Simulation summary

- MgSeO4 (No. 64): r2SCAN phonon entropy S_ph(50 K) 6.6 J/(mol K), phonon entropy S_ph(100 K) 27.6 J/(mol K), phonon entropy S_ph(200 K) 74.4 J/(mol K), phonon entropy S_ph(298 K) 113.4 J/(mol K), phonon entropy S_ph(600 K) 199.2 J/(mol K), phonon entropy S_ph(1000 K) 270.6 J/(mol K)
- TlTaS3 (Pnma): r2SCAN phonon entropy S_ph(50 K) 40.5 J/(mol K), phonon entropy S_ph(100 K) 82.5 J/(mol K), phonon entropy S_ph(200 K) 146.5 J/(mol K), phonon entropy S_ph(298 K) 190.5 J/(mol K), phonon entropy S_ph(600 K) 274.0 J/(mol K), phonon entropy S_ph(1000 K) 336.5 J/(mol K)
- Pd2Y5Er2Te2 (No. 44): r2SCAN phonon entropy S_ph(50 K) 77 J/(mol K), phonon entropy S_ph(100 K) 205 J/(mol K), phonon entropy S_ph(200 K) 375 J/(mol K), phonon entropy S_ph(298 K) 481 J/(mol K), phonon entropy S_ph(600 K) 670 J/(mol K), phonon entropy S_ph(1000 K) 810 J/(mol K)
- RbLi(NH2)2 (Pnma): r²SCAN+rVV10 phonon entropy S_ph(50 K) 14.4 J/(mol K), phonon entropy S_ph(100 K) 41.6 J/(mol K), phonon entropy S_ph(200 K) 93.6 J/(mol K), phonon entropy S_ph(298 K) 136.8 J/(mol K), phonon entropy S_ph(600 K) 230.4 J/(mol K), phonon entropy S_ph(1000 K) 308.8 J/(mol K)
- C1b SnAuMn: r2SCAN phonon entropy S_ph(50 K) 18.3 J/(mol K), phonon entropy S_ph(100 K) 49.5 J/(mol K), phonon entropy S_ph(200 K) 93.9 J/(mol K), phonon entropy S_ph(298 K) 122.4 J/(mol K), phonon entropy S_ph(600 K) 174.0 J/(mol K), phonon entropy S_ph(1000 K) 211.8 J/(mol K)
- MgBiBaF7 (No. 14): r2SCAN phonon entropy S_ph(50 K) 34 J/(mol K), phonon entropy S_ph(100 K) 94 J/(mol K), phonon entropy S_ph(200 K) 203 J/(mol K), phonon entropy S_ph(298 K) 286 J/(mol K), phonon entropy S_ph(600 K) 449 J/(mol K), phonon entropy S_ph(1000 K) 573 J/(mol K)
- B-type AlP3O9 (No. 14): r2SCAN phonon entropy S_ph(50 K) 10 J/(mol K), phonon entropy S_ph(100 K) 36 J/(mol K), phonon entropy S_ph(200 K) 105 J/(mol K), phonon entropy S_ph(298 K) 172 J/(mol K), phonon entropy S_ph(600 K) 334 J/(mol K), phonon entropy S_ph(1000 K) 481 J/(mol K)
- NiB (No. 63): r2SCAN phonon entropy S_ph(50 K) 1.0 J/(mol K), phonon entropy S_ph(100 K) 6.8 J/(mol K), phonon entropy S_ph(200 K) 21.2 J/(mol K), phonon entropy S_ph(298 K) 34.2 J/(mol K), phonon entropy S_ph(600 K) 63.6 J/(mol K), phonon entropy S_ph(1000 K) 87.8 J/(mol K) [measured: standard entropy 30.1 J/(mol K) (298 K)]
- InGeTe3 (No. 148): r²SCAN+rVV10 phonon entropy S_ph(50 K) 42.5 J/(mol K), phonon entropy S_ph(100 K) 99.0 J/(mol K), phonon entropy S_ph(200 K) 174.0 J/(mol K), phonon entropy S_ph(298 K) 221.0 J/(mol K), phonon entropy S_ph(600 K) 307.0 J/(mol K), phonon entropy S_ph(1000 K) 370.0 J/(mol K)
- Cu2InBS4 (I-4): r2SCAN phonon entropy S_ph(50 K) 24.0 J/(mol K), phonon entropy S_ph(100 K) 71.2 J/(mol K), phonon entropy S_ph(200 K) 154.4 J/(mol K), phonon entropy S_ph(298 K) 218.4 J/(mol K), phonon entropy S_ph(600 K) 345.6 J/(mol K), phonon entropy S_ph(1000 K) 444.8 J/(mol K)
- melilite-type ZnBa2Ge2O7: r2SCAN phonon entropy S_ph(50 K) 29 J/(mol K), phonon entropy S_ph(100 K) 91 J/(mol K), phonon entropy S_ph(200 K) 200 J/(mol K), phonon entropy S_ph(298 K) 287 J/(mol K), phonon entropy S_ph(600 K) 468 J/(mol K), phonon entropy S_ph(1000 K) 614 J/(mol K)
- IrZnLa2O6 (No. 14): r2SCAN phonon entropy S_ph(50 K) 19 J/(mol K), phonon entropy S_ph(100 K) 67 J/(mol K), phonon entropy S_ph(200 K) 161 J/(mol K), phonon entropy S_ph(298 K) 237 J/(mol K), phonon entropy S_ph(600 K) 394 J/(mol K), phonon entropy S_ph(1000 K) 517 J/(mol K)
- BiCa2Ba2SbO (No. 107): r²SCAN+rVV10 phonon entropy S_ph(50 K) 42.7 J/(mol K), phonon entropy S_ph(100 K) 113.4 J/(mol K), phonon entropy S_ph(200 K) 214.2 J/(mol K), phonon entropy S_ph(298 K) 279.3 J/(mol K), phonon entropy S_ph(600 K) 398.3 J/(mol K), phonon entropy S_ph(1000 K) 487.2 J/(mol K)
- Ba3P4 (No. 43): r²SCAN+rVV10 phonon entropy S_ph(50 K) 36.4 J/(mol K), phonon entropy S_ph(100 K) 96.6 J/(mol K), phonon entropy S_ph(200 K) 189.7 J/(mol K), phonon entropy S_ph(298 K) 252.7 J/(mol K), phonon entropy S_ph(600 K) 370.3 J/(mol K), phonon entropy S_ph(1000 K) 458.5 J/(mol K)
- MoZrGe (No. 62): r2SCAN phonon entropy S_ph(50 K) 4.8 J/(mol K), phonon entropy S_ph(100 K) 23.7 J/(mol K), phonon entropy S_ph(200 K) 61.2 J/(mol K), phonon entropy S_ph(298 K) 87.6 J/(mol K), phonon entropy S_ph(600 K) 138.0 J/(mol K), phonon entropy S_ph(1000 K) 175.8 J/(mol K)
- NdRh4B4 (P42/nmc): r2SCAN phonon entropy S_ph(50 K) 16.2 J/(mol K), phonon entropy S_ph(100 K) 63.0 J/(mol K), phonon entropy S_ph(200 K) 150.3 J/(mol K), phonon entropy S_ph(298 K) 219.6 J/(mol K), phonon entropy S_ph(600 K) 361.8 J/(mol K), phonon entropy S_ph(1000 K) 472.5 J/(mol K)
- Pb(IO3)2 (Pbcn): r²SCAN+rVV10 phonon entropy S_ph(50 K) 30.6 J/(mol K), phonon entropy S_ph(100 K) 81.9 J/(mol K), phonon entropy S_ph(200 K) 168.3 J/(mol K), phonon entropy S_ph(298 K) 234.9 J/(mol K), phonon entropy S_ph(600 K) 371.7 J/(mol K), phonon entropy S_ph(1000 K) 481.5 J/(mol K) [measured: Pb(IO3)2 (phase not stated): standard entropy 312.96 J/(mol K)]
- VHfO4 (No. 12): r²SCAN+U phonon entropy S_ph(50 K) 7.2 J/(mol K), phonon entropy S_ph(100 K) 27.0 J/(mol K), phonon entropy S_ph(200 K) 72.6 J/(mol K), phonon entropy S_ph(298 K) 112.2 J/(mol K), phonon entropy S_ph(600 K) 200.4 J/(mol K), phonon entropy S_ph(1000 K) 273.0 J/(mol K)
- Ba3SrF8 (I4/mmm): r2SCAN phonon entropy S_ph(50 K) 32 J/(mol K), phonon entropy S_ph(100 K) 113 J/(mol K), phonon entropy S_ph(200 K) 263 J/(mol K), phonon entropy S_ph(298 K) 368 J/(mol K), phonon entropy S_ph(600 K) 570 J/(mol K), phonon entropy S_ph(1000 K) 721 J/(mol K)
- SrI2 (No. 62): r²SCAN+rVV10 phonon entropy S_ph(50 K) 34.8 J/(mol K), phonon entropy S_ph(100 K) 75.6 J/(mol K), phonon entropy S_ph(200 K) 123.9 J/(mol K), phonon entropy S_ph(298 K) 153.3 J/(mol K), phonon entropy S_ph(600 K) 205.2 J/(mol K), phonon entropy S_ph(1000 K) 243.3 J/(mol K) [measured: SrI2 (Pbca): standard entropy 159.1 J/(mol K) (298 K)]
- AlCoCuSe4 (No. 91): r2SCAN phonon entropy S_ph(50 K) 18.9 J/(mol K), phonon entropy S_ph(100 K) 69.3 J/(mol K), phonon entropy S_ph(200 K) 159.6 J/(mol K), phonon entropy S_ph(298 K) 221.9 J/(mol K), phonon entropy S_ph(600 K) 339.5 J/(mol K), phonon entropy S_ph(1000 K) 427.7 J/(mol K)
- double perovskite YSr2SbO6: r2SCAN phonon entropy S_ph(50 K) 16 J/(mol K), phonon entropy S_ph(100 K) 61 J/(mol K), phonon entropy S_ph(200 K) 152 J/(mol K), phonon entropy S_ph(298 K) 226 J/(mol K), phonon entropy S_ph(600 K) 380 J/(mol K), phonon entropy S_ph(1000 K) 503 J/(mol K)
- Th2PbRb2Te6 (No. 12): r²SCAN+rVV10 phonon entropy S_ph(50 K) 126 J/(mol K), phonon entropy S_ph(100 K) 273 J/(mol K), phonon entropy S_ph(200 K) 450 J/(mol K), phonon entropy S_ph(298 K) 557 J/(mol K), phonon entropy S_ph(600 K) 747 J/(mol K), phonon entropy S_ph(1000 K) 887 J/(mol K)
- In2SrP2 (No. 194): r²SCAN+rVV10 phonon entropy S_ph(50 K) 21.5 J/(mol K), phonon entropy S_ph(100 K) 62.0 J/(mol K), phonon entropy S_ph(200 K) 127.0 J/(mol K), phonon entropy S_ph(298 K) 171.5 J/(mol K), phonon entropy S_ph(600 K) 255.5 J/(mol K), phonon entropy S_ph(1000 K) 318.5 J/(mol K)